formula	symmetry	method	result
AlBAs2	R3m	MACE-MPA-0 (machine-learned potential)	unit cell volume (hexagonal axes, Z = 6) 444.1 Å³; volume per atom 18.51 Å³
SnSi3Ge4	P3m1	GFN1-xTB (tight binding)	cell volume V 194.0 Å³; number of formula units Z 1
CuBiS2	R-3m	PBEsol	unit cell volume (hexagonal axes, Z = 3) 228.7 Å³; volume per atom 19.06 Å³
KBaPS4	Pnma	r2SCAN+rVV10	unit cell volume 765.5 Å³; number of atoms in the cell 28; volume per atom 27.34 Å³